Computed values

crystal; symmetry; system; theory; remark; result
YZrCo2; Amm2, #38; -; r2SCAN + SOC; -; "anisotropy constant K 0.25 MJ/m³; MAE 0.059 meV per magnetic atom"
Mg2Pd3Sb; P-3m1, #164; under biaxial strain of +2.4% in the (0001) plane; DFT (r2SCAN); without LO-TO splitting; maximum zone-center phonon frequency (no LO-TO splitting) 261 cm^-1